Simulation summary

formula & space group & system & theory & calculated widest gap near the Fermi level [eV] & calculated gap between filled and empty levels [eV] & net spin moment of the cell [μB] & largest spin moment on one atom [μB] & measured \\
\hline
Ba$_5$Nb$_4$O$_{15}$ & #164 & Ir-on-Nb substitution (6-fold site), substitution level 1/4 & HSE & 2.001 & 0.824 & 2 & 1.184 & undoped Ba5Nb4O15 (layered perovskite, P-3m1): band gap 3.85 eV \\